Computed values

Ca3SrTe4 [Cmmm] by r2SCAN+rVV10 -> energy above hull 9 meV/atom, cohesive energy 4.27 eV/atom, density 4.49 g/cm³, formation energy with spin-orbit coupling -1.937 eV/atom
Ca2Au4Al5 [Fmmm] by r2SCAN meta-GGA -> mean Bader charge (Ca) 1.43 e, mean Bader charge (Au) -2.26 e, mean Bader charge (Al) 1.24 e
H6InNO6P2 [P6_3mc], p-type conduction by HSE06 + SOC -> Seebeck coefficient at 900 K (doping 1e+18 per cm³) 731 μV/K, Seebeck coefficient at 900 K (doping 1e+19 per cm³) 533 μV/K, Seebeck coefficient at 900 K (doping 1e+20 per cm³) 335 μV/K, Seebeck coefficient at 900 K (doping 1e+21 per cm³) 138 μV/K
hafnium tungstate [P-3m1], electrons as charge carriers by HSE06 + SOC -> Seebeck coefficient at 600 K (doping 1e+18 per cm³) -611 μV/K, Seebeck coefficient at 600 K (doping 1e+19 per cm³) -414 μV/K, Seebeck coefficient at 600 K (doping 1e+20 per cm³) -227 μV/K, Seebeck coefficient at 600 K (doping 1e+21 per cm³) -91 μV/K